Q: What does r²SCAN+rVV10 give for SrGa2O4 in P6_322?
A: The magnetic moment is 0.00 μB/formula unit.

Task: estimate the r²SCAN result for AlTiN in R3m (remark: the magnetic order is undecided).
Answer: magnetic moment 0.07 μB/formula unit

Task: estimate the GGA-PBEsol result for Mn2FeAl3 in P4/mmm.
Answer: magnetic moment 4.13 μB/formula unit

Task: estimate the HSE06 result for La5Y3O12 in I2_13.
Answer: magnetic moment 0.00 μB/formula unit

Q: What does r²SCAN give for YNb2Ni9 in R-3m?
A: The magnetic moment is 2.50 μB/formula unit.

Task: estimate the r²SCAN+rVV10 result for Ta11W5Bi in P4/nmm.
Answer: magnetic moment 0.00 μB/formula unit

Q: What does HSE06 give for CsGdO2 in R-3m?
A: The magnetic moment is 0.00 μB/formula unit.

Q: What does r²SCAN give for Mn2NH in R-3m (remark: other calculations of this phase find no net moment)?
A: The magnetic moment is 5.72 μB/formula unit.

Task: estimate the rev-vdW-DF2 result for PtCuO4 in I4_1md.
Answer: magnetic moment 0.56 μB/formula unit

Task: estimate the r²SCAN result for MgAu2F8 in P2_1/c.
Answer: magnetic moment 0.00 μB/formula unit

Q: What does r²SCAN give for Ba2Ta7O9S in P4/nmm?
A: The magnetic moment is 0.00 μB/formula unit.

Q: What does r²SCAN give for CsHgGaSn in Pnma?
A: The magnetic moment is 0.00 μB/formula unit.